Simulation summary

MnRhSi in Pnma, (001) facet, Mn termination above Si | r2SCAN | WF 4.06 eV
Ca₃RhN₃ in Cmcm | r2SCAN | optical reflectivity R at 450 nm 32 % | optical reflectivity R at 550 nm 26 % | optical reflectivity R at 633 nm 26 % | optical reflectivity R at 650 nm 27 %
LaCo₂Ge₂ in I4/mmm | r2SCAN | logarithmic volume derivative of the magnetic moment 2.12 | bulk modulus of elasticity 104 GPa
BaMg₄Ge₃ in P4/mmm | r2SCAN+rVV10 | elastic shear modulus 45 GPa | Young's modulus 106 GPa
VNiIrPt in Pmmm | PBEsol | atomic volume 13.0 Å³/atom
Na2TiF6 in P321 | r2SCAN | highest phonon frequency ω_max 679 1/cm | highest LO phonon frequency at Γ 679 1/cm | average phonon wavenumber 276 1/cm | Debye temperature ΘD based on the mean phonon frequency ⟨ω⟩ 529 K | width of the largest phonon bandgap 106 1/cm | ZPE 51.3 meV/atom
La₄ZnTe₃ in Pm-3m | r2SCAN+rVV10 | elastic shear modulus 29 GPa | Young's modulus 74 GPa
Sc6P2OS3 in C2/m | r2SCAN | wavelength of the dip in R(λ) 550 nm | dip reflectance 18 %
CaCu4Ga in P-6m2 | r2SCAN | intrinsic resistivity at 300 K 8.8 μΩ cm
MoPt₁₂Zn₃ in P4/mmm | r2SCAN | Mo 4d PDOS at EF (states/eV/Mo atom) 1.27 | Pt 5d PDOS at EF (states/eV/Pt atom) 0.82 | Zn 3d PDOS at EF (states/eV/Zn atom) 0.013
Fm-3m Co2MnGa(100) on P63mc BeO(10-10) | r2SCAN+rVV10 | shortest film–substrate distance 2.03 Å | potential step due to the interface dipole 0.571 eV
Ta₂PdAl₃ in P6₃/mmc | r2SCAN | shortest Pd–Al distance 2.51 Å | closest Ta–Ta contact distance 2.86 Å
NdPtAl in Pnma | r2SCAN | Vzz at the Al nucleus -1.03 ×10²¹ V/m² | Al quadrupolar coupling constant CQ (absolute value) 3.66 MHz | maximum aluminum nuclear quadrupole resonance (NQR) frequency 1.10 MHz
CaMgIn in P-62m, (10-10) facet, thickness t = 6.9 Å | HSE06 (remark: doubtful) | density of states within about 0.2 eV of the Fermi energy 0.608 states/eV per atom
La₃Ni₂Zn₂Si₄ in Immm | r2SCAN | elastic shear modulus 59.4 GPa | Young's modulus 148 GPa | Poisson's ratio (μ) 0.24 | crystallographic density Dx 6.03 g/cc | bulk modulus of elasticity 95.6 GPa | elastic anisotropy (universal index) 0.09
BaSr₂MgTe₄ in Cmmm | r2SCAN (remark: without LO-TO splitting) | maximum zone-center phonon frequency (no LO-TO splitting) 177 1/cm
ordered Mg₀.₇₅Cd₀.₂₅Ge₂ in R-3m | PBEsol | density of states within about 0.4 eV of the Fermi energy 0.267 states/eV per atom | isotropic shear modulus μ (Hill approximation) 22.47 GPa | E_VRH 59.34 GPa | C11 98.72 GPa | C12 32.41 GPa | C13 38.40 GPa
PtAs in P-3m1, Cu replacing Pt, sublattice concentration 1/18 | TM | density of states within about 0.4 eV of the Fermi energy 0.393 states/eV per atom
CeZrPd2Sb2 in P-3m1 | PBEsol (remark: not the ground state) | magnetic moment per atom 0.09 μB per atom
C4H6Cl2CuN2O2 in Pc | r2SCAN+rVV10 | effective density of states in the valence band at 300 K 7.2e+20 cm^-3 | VB1–VB2 splitting in the spin channel of the VBM 0.00 eV | energy distance to the opposite-spin VBM 0.29 eV
Cs₄UBr₇ in C2/m | r2SCAN+U | saturation magnetisation μ_0M_s 0.063 T
LaEr₃S₆ in P2₁/m, calculated at 600 K | r2SCAN | 50% thermal conductivity accumulation frequency 42 1/cm | 90% thermal conductivity accumulation frequency 103 1/cm
Sr₂BiGaS₅ in Cmc2₁ | r2SCAN and r2SCAN+rVV10 (remark: signs depend on the cell's orientation) | r51 -3.19 pm/V | r23 -2.86 pm/V | r33 -2.31 pm/V | r13 -1.23 pm/V | r42 -0.49 pm/V
CuWMoO₇ in P-1 | HSE06, on the structure from r2SCAN | electronic part of the relative permittivity (εel) 4.77
ReIr₂ in P6₃/mmc, (0001) facet | r2SCAN+rVV10 | WF 5.18 eV
Co₅Pt in P4/mmm | r2SCAN | local magnetic moment on Pt 0.32 μ_B
VRu₂Rh₅ in Fmm2 | r2SCAN | real part of the relative permittivity at 633 nm -15 | imaginary part of the dielectric constant at a wavelength of 633 nm 47
ordered W₀.₅Mo₀.₅Pt in Pmmm, at the lattice parameters of WMoRh₂ | r2SCAN | density of states within about 0.2 eV of the Fermi energy 0.879 states/eV per atom | ħω_p (directional average) 6.049 eV | direction-averaged ρλ 7.436 10⁻¹⁶ Ω m²
BaMgS₂ in Pmmn, calculated at 600 K | r2SCAN+rVV10 | cubic-to-harmonic force ratio in percent at classical thermal displacements 27 | 4ph percentage of the scattering rate of heat-carrying modes 14 | percentage of κ_lat carried by phonon coherences 12
S₄₀Se₃₀Ge₂₃In₇ glass | r2SCAN+rVV10 (remark: a learned potential made the glass) | dens. 3.578 g/cc | Young's modulus 18.428 GPa | mean coordination number (MCN) 2.693 | bond length (mean) 2.352 Å | per-atom formation energy -0.262 eV/atom
HfNb₃(PO₄)₆ in R3 | HSE06 | calculated smallest direct band-gap energy Eg,dir 0.90 eV
AgMn2InSe4 in I-42m | r2SCAN+rVV10 | VB1–VB2 splitting in the spin channel of the VBM 0.04 eV